{"compound": "tetragonal Fr2KTaPo4", "space_group": "I-42m", "method": "r²SCAN+rVV10", "energy of formation [eV per atom]": -0.68}
{"compound": "(110) cubic La2IrPd surface", "space_group": "Fm-3m", "system": "10.1 Å slab", "method": "SOGGA", "work function [eV]": 2.68}
{"compound": "orthorhombic In5Sb3S3", "space_group": "Pmm2", "method": "PET-OMAD-S (machine-learned potential)", "lowest optical phonon at the zone centre (negative if imaginary) [cm⁻¹]": -36.81}
{"compound": "monoclinic Na3LaSc2Se6", "space_group": "C2/m", "method": "r²SCAN+rVV10", "field gradient Vzz (La) [×10²¹ V/m²]": 4.75, "field gradient's asymmetry (La)": 0.12, "quadrupole coupling size (La) [MHz]": 23.7, "highest NQR line (La) [MHz]": 5.07, "field gradient Vzz (Sc) [×10²¹ V/m²]": -0.081, "field gradient's asymmetry (Sc)": 0.08}
{"compound": "monoclinic C6Te2F12", "space_group": "P2_1/c", "method": "r²SCAN+rVV10", "field gradient Vzz (Te) [×10²¹ V/m²]": -122, "field gradient's asymmetry (Te)": 0.35}
{"compound": "trigonal SrCu2Te2", "space_group": "P-3m1", "method": "r²SCAN+rVV10", "nearest neighbours (Cu–Te) [Å]": 2.63, "nearest neighbours (Sr–Te) [Å]": 3.27}
{"compound": "monoclinic BaCuCrF7", "space_group": "Cc", "method": "r²SCAN+U", "energy of formation [eV per atom]": -3.07}
{"compound": "monoclinic Mg2RhAu3", "space_group": "Pm", "method": "r²SCAN", "field gradient Vzz (Rh) [×10²¹ V/m²]": -1.62}